hexagonal Tb-Ni-Al compound TbNiAl (space group P-62m, No. 189) by r2SCAN => volume of the conventional unit cell (9 atoms) 161.9 Å³
cubic Lu-Y-Os-Mg compound LuYOsMg (space group F-43m, No. 216) by r2SCAN => cell volume (16 atoms) 340.7 Å³